First-principles data

Compound & Space group & Case & Theory & Result \\
\hline
SrSCl & Immm & - & HSE06 & calculated least direct gap 3.40 eV \\
Sn0.633Ge0.367 & Fd-3m & disordered solid solution & HSE06 & calculated band gap with spin-orbit coupling 0.00 eV; calculated gap bowing 1.75 eV \\
MgNiRhZn & F-43m & - & r2SCAN & mean Bader basin volume (Mg) 4.9 Å³; mean Bader basin volume (Ni) 15.0 Å³; mean Bader basin volume (Rh) 20.5 Å³; mean Bader basin volume (Zn) 12.3 Å³ \\
monoclinic copper zinc silicon sulfide & Pc & - & r2SCAN & electron mass (at 5° from a) 0.23 m_e; electron mass (at 5° from the normal to the ab plane) 0.25 m_e; electron mass (along b) 0.28 m_e \\
triclinic RbNpH2Br8 & P-1 & - & r2SCAN+rVV10 & formation energy -1.08 eV per atom \\
triclinic MnV(PO4)2F2 & P-1 & - & r2SCAN+U & largest spin moment within a sphere 3.34 μB \\
monoclinic In2Ga3P3Sb2 & Cm & - & mBEEF & calculated gap between filled and empty levels 0.000 eV \\
hexagonal Sr2Au2BiSb & P-6m2 & - & r2SCAN+rVV10 & calculated band gap with spin-orbit coupling 0.00 eV \\
Ni5In3 & Cmmm & +0.8% biaxial strain in the (010) plane & SevenNet-l3i5 (machine-learned potential) & volume 14.5 Å³ per atom \\
theta-alumina & - & (H_i–H_i) defect complex & HSE06 & binding energy (positive if they attract) (Fermi level at the valence band's top) -0.44 eV; binding energy (positive if they attract) (Fermi level at mid-gap) -0.44 eV; binding energy (positive if they attract) (Fermi level at the conduction band's bottom) -0.10 eV; binding energy (positive if they attract) (between neutral defects) 3.49 eV \\
orthorhombic MgZn2S3 & Imm2 & conduction-band electrons & r2SCAN with spin–orbit coupling & Seebeck coefficient at 600 K (doping 1e+18 per cm³) -394 μV/K; Seebeck coefficient at 600 K (doping 1e+19 per cm³) -205 μV/K; Seebeck coefficient at 600 K (doping 1e+20 per cm³) -67 μV/K \\
hexagonal Ta3GeC2 & P6_3/mmc & - & r2SCAN & interband ε2 (0.5 eV) 82; interband ε2 (0.75 eV) 96; interband ε2 (1 eV) 65; interband ε2 (1.25 eV) 34; interband ε2 (1.5 eV) 26; interband ε2 (2 eV) 22 \\